Calculated properties

[r²SCAN+rVV10] Ti3TeS8 (R-3m, No. 166): energy above the convex hull = 60 meV atom⁻¹, E_coh per atom = 4.58 eV atom⁻¹, mass per unit volume = 3.43 g/cm^3, DFT+SOC formation energy = -1.089 eV atom⁻¹
[HSE06+SOC] Ag3SiP7 (P21/m, No. 11), valence-band holes: absolute Seebeck coefficient S(T = 900 K) at doping level N = 1e+18 cm⁻³ = 513 μV/K, absolute Seebeck coefficient S(T = 900 K) at doping level N = 1e+19 cm⁻³ = 447 μV/K, absolute Seebeck coefficient S(T = 900 K) at doping level N = 1e+20 cm⁻³ = 256 μV/K, absolute Seebeck coefficient S(T = 900 K) at doping level N = 1e+21 cm⁻³ = 99 μV/K